compound, space group, method, result
SrPtIn, P2_1/m, r²SCAN, maximum ρλ over the transport axes 36.6 ×10⁻¹⁶ Ω m²
Ca2Cu4GeSi, P-3m1, r²SCAN, maximum ρλ over the transport axes 30.7 ×10⁻¹⁶ Ω m²
Sc2Fe2In, C2/m, r²SCAN, maximum ρλ over the transport axes 33.0 ×10⁻¹⁶ Ω m²
Sc4MoAl3, I4/mmm, r²SCAN, maximum ρλ over the transport axes 27.1 ×10⁻¹⁶ Ω m²
Ca2Mg3Ni2, C2/m, r²SCAN, maximum ρλ over the transport axes 16.9 ×10⁻¹⁶ Ω m²
TiV6W5, Immm, r²SCAN, maximum ρλ over the transport axes 8.23 ×10⁻¹⁶ Ω m²; transport spin polarisation 2 %
Y2Mg2Ge3, C2/m, r²SCAN, maximum ρλ over the transport axes 44.5 ×10⁻¹⁶ Ω m²
MgSc2S3, Pnma, r²SCAN, maximum ρλ over the transport axes 36.7 ×10⁻¹⁶ Ω m²
Ca2Mg2Zn15, R-3m, r²SCAN, maximum ρλ over the transport axes 15.6 ×10⁻¹⁶ Ω m²
WAlGe, I4mm, r²SCAN, maximum ρλ over the transport axes 27.3 ×10⁻¹⁶ Ω m²
La4PN2, Cmcm, r²SCAN, maximum ρλ over the transport axes 57.5 ×10⁻¹⁶ Ω m²; transport spin polarisation -30 %
Nb2IrGa3, P6_3/mmc, r²SCAN, maximum ρλ over the transport axes 28.4 ×10⁻¹⁶ Ω m²
CaMn6AlGe5, Cm, r²SCAN, maximum ρλ over the transport axes 60.6 ×10⁻¹⁶ Ω m²
Sc6Sn2Sb, P-62m, r²SCAN, maximum ρλ over the transport axes 41.6 ×10⁻¹⁶ Ω m²; transport spin polarisation 8 %
CaLaGe2, Amm2, r²SCAN, maximum ρλ over the transport axes 36.0 ×10⁻¹⁶ Ω m²
CaY2Ni9, R3m, r²SCAN, maximum ρλ over the transport axes 19.2 ×10⁻¹⁶ Ω m²; transport spin polarisation 6 %
Y6CTe3S2, C2/m, r²SCAN, maximum ρλ over the transport axes 51.2 ×10⁻¹⁶ Ω m²
MgIn4Sn4, I4/mmm, r²SCAN, maximum ρλ over the transport axes 11.2 ×10⁻¹⁶ Ω m²
Y3Sn7, Cmmm, r²SCAN, maximum ρλ over the transport axes 32.5 ×10⁻¹⁶ Ω m²
LaScPt2Zn, I-4m2, r²SCAN, maximum ρλ over the transport axes 18.2 ×10⁻¹⁶ Ω m²
Mg5RhPd6, Immm, r²SCAN, maximum ρλ over the transport axes 21.8 ×10⁻¹⁶ Ω m²
YAu4Ga2Al, R-3m, r²SCAN, maximum ρλ over the transport axes 17.7 ×10⁻¹⁶ Ω m²
PtCu3Au2, Cmmm, r²SCAN, maximum ρλ over the transport axes 11.5 ×10⁻¹⁶ Ω m²
Bi3Sb2Te2, C2/m, r²SCAN+rVV10, maximum ρλ over the transport axes 103 ×10⁻¹⁶ Ω m²